Simulation summary

formula, space group, system, theory, remark, result, experiment
AcAu₂In₂, I4/mmm, -, r²SCAN, -, calculated band-gap energy (incl. SOC) 0.00 eV, -
Ru₂PtNi, Pmm2, -, GGA-PBEsol, -, bulk elastic modulus 300 GPa, -
Fe₅Co₂, C2/m, -, r²SCAN, -, local magnetic moment on Co 1.98 μB, -
Ca₂Zn₁₀Al, Pnnm, -, r²SCAN, -, principal EFG component Vzz at the Ca site 2.38 ×10²¹ V/m²; EFG asymmetry parameter η at the Ca site 0.10; abs(CQ) for Ca 2.35 MHz; maximum calcium nuclear quadrupole resonance (NQR) frequency 0.502 MHz; principal EFG component Vzz at the Al site -1.94 ×10²¹ V/m²; EFG asymmetry parameter η at the Al site 0.14, -
Ta₂VW₃, P4/mmm, "Va_W× center (14-fold site), 24-atom simulation cell", r²SCAN, -, mean outward relaxation of the nearest neighbours around the defect -0.009 Å; largest displacement magnitude among host-lattice atoms 0.040 Å, -
calcium oxide (110) covered by scandium(0001), -, -, r2SCAN+rVV10, this method failed a lab check: a work of adhesion's change between two substrates, reversible work per unit area to separate the interface into two free surfaces 1.88 J/m²; adhesion work (no more than twice the surface energy of the metal) 1.88 J/m²; wetting angle θ 75 deg, -
TiPdB, P3̄m1, -, MACE-MPA-0 (machine-learned potential), -, VRH shear modulus G 56.13 GPa; E_VRH 144.7 GPa; elastic stiffness coefficient c11 263.2 GPa; elastic stiffness coefficient c12 81.79 GPa; elastic stiffness coefficient c13 58.88 GPa; elastic stiffness coefficient c33 150.1 GPa, -
Y₃RhAg₂In₃, P6̄2m, -, r²SCAN, -, dip position in the reflection spectrum 420 nm; reflectivity at the dip 36 %, -
Ca₂ZnBiN, P4/mmm, at T = 300 K, r²SCAN, "metallic, and in good metals electrons carry most of the heat; the lattice part leaves out scattering by electrons, so may be too high", "single-grain lattice thermal conductivity κl (a axis, 100 nm grain) 2.9 W/m-K; lattice thermal conductivity along the b axis within a single 100 nm grain 2.9 W/m-K; lattice thermal conductivity κL of an individual 100 nm crystallite along the c axis 3.6 W/m-K", -
elpasolite Cs2NaLuCl6, Fm-3m, -, r2SCAN+rVV10, -, stiffness matrix element C11 51.9 GPa; stiffness matrix element C12 12.0 GPa; stiffness matrix element C44 12.4 GPa, -
Ho₂Cu₂O₅, Pna2₁, -, r²SCAN, -, bulk elastic modulus 136 GPa, -
famatinite Cu3SbS4, I-42m, -, r²SCAN, -, elastic compliance sum S11 + S12 at 0 K 12.3 1/TPa; S13 at 0 K -7.80 1/TPa; S33 at 0 K 20.1 1/TPa, -
β-Ga2O3, C2/m, Al on Ga's site next to Ge on Ga's site, HSE06, -, total magnetisation (charge state +1) 0 μB, -
PdAlO₂, R3̄m, -, r²SCAN, -, spectral width of the hyperbolic regime 1.05 eV; mean imaginary dielectric constant ε₂ due to interband transitions at wavelengths of 800 to 2500 nm 3.9, -
KNaS, P6₃/mmc, -, LDA, doubtful: it relaxed to a cell whose proportions differ from the given one's by over 8%, θD^el 322.7 K, -
CaF2-type PtAl₂, -, +1.2% [111] uniaxial strain, r²SCAN, -, lowest Γ-point phonon frequency excluding acoustic modes (imaginary reported as negative) 232.0 cm^-1, -
TaV₅, Cmmm, -, GGA-PBEsol, doubtful, electron-phonon coupling constant λ 1.398; mean free path of electrons at 300 K 1.418 nm, -
BeOsGe, I4mm, -, r²SCAN, -, mean atomic volume 12.1 Å3/atom, -
Y₃PtAgAuIn₃, P6̄, -, r²SCAN, -, "unscreened Drude plasma frequency ħω_p 3.73 eV; minimum principal-axis bare plasma energy ħω_p,min 2.49 eV; lowest plasmon energy 12.40 eV; localised surface plasmon Q factor (−ε1/ε2) for 633 nm light 0.07; solar absorptance of an opaque sample 42 %; visible light transmittance of a 10 nm film 26 %", -
BaI2, Fm-3m, -, r²SCAN, -, crystal density 4.51 g/cm³; ΔE vs. competing phases 10 meV per atom; E_coh 3.60 eV atom⁻¹, "BaI2 (Pnma): cohesive energy 236.3 kcal/mol; BaI2 (orthorhombic, Pnma): density 5.15 g/cm³ (298 K)"
HfTi₂InB, P4/mmm, -, r²SCAN, -, hafnium 5d occupation number per atom 3.1; occupied Hf 5d band center relative to the Fermi level -2.38 eV; titanium 3d occupation number per atom 2.8; occupied Ti 3d band center relative to the Fermi level -1.73 eV; indium 5s occupation number per atom 1.2; occupied In 5s band center relative to the Fermi level -6.15 eV, -
TiFePt₃, C2/c, -, r²SCAN, -, mean atomic volume 14.8 Å3/atom, -
BaAl₄Sb₂O₁₂, I4/m, -, r²SCAN, -, Fröhlich coupling constant α for electrons 2.21; electron polaron binding energy Ep 148 meV; polaronic electron mass 0.71 m_e; valence-band Fröhlich constant 4.90; E_bind of the hole polaron 343 meV; polaron mass for holes 8.5 m_e, -
α-Al2O3, R-3c, Cl on O's site next to Si on Al's site, r²SCAN, Cl_O–Si_Al(-2) has rearranged away from the named sites; the host may rearrange around Cl_O–Si_Al(-2); the host may rearrange around Cl_O(-1), "association energy (Cl_O′ + Si_Al′ ⇌ (Cl_O–Si_Al)′′, positive if bound) 2.38 eV", -
La₂ZnGa, P4/mmm, -, r²SCAN, -, imaginary dielectric function ε2 (interband only) at 3 eV 9.7; imaginary dielectric function ε2 (interband only) at 5 eV 6.3, -
CuAlSiO₄, I4̄, -, r²SCAN, -, electron band mass 0.45 m_e, -
SrGaAlTeSe₃, Aem2, with the lattice vectors of SrInAlTeSe₃, r²SCAN, -, lowest Γ-point phonon frequency excluding acoustic modes (imaginary reported as negative) 42.71 cm^-1; average high-frequency dielectric constant 5.644; isotropically averaged refractive index n(λ → ∞) 2.376, -
ordered RuSe₀.₅S₁.₅, P2₁, -, r²SCAN, signs depend on the cell's orientation, electro-optic coefficient r63 0.08 pm/V; electro-optic coefficient r22 -0.07 pm/V, -
CaZnNiF₆, P4₂nm, at T = 300 K, r2SCAN+U, -, median mean free path of heat-carrying phonons 9.8 nm; thermal-conductivity-weighted median phonon group velocity 2.6 km s⁻¹; thermal-conductivity-weighted median phonon lifetime 3.5 ps, -
Y₂Mg₂Ru, I4/mmm, -, r²SCAN, -, ε′(633 nm) -6.5; imaginary dielectric function ε2(633 nm) 20, -
RuSi, C2/m, -, r²SCAN, -, imaginary dielectric function ε2 (interband only) at 3 eV 17; imaginary dielectric function ε2 (interband only) at 5 eV 11, -
Ag₂In₂TeSe₃, C2, F_Te center, r2SCAN+rVV10 with HSE06 band edges, -, trap level Et − Ev (0/+) 0.92 eV; trap depth Ec − Et (0/+) 0.01 eV, -